Computed values

r2SCAN+rVV10 run on C13H9CuN3O3S2 (P-1) finished: mean Cu Bader volume = 11.1 Å^3, mean C Bader volume = 10.1 Å^3, mean O Bader volume = 17.7 Å^3, mean N Bader volume = 13.6 Å^3, mean H Bader volume = 6.0 Å^3, mean S Bader volume = 17.1 Å^3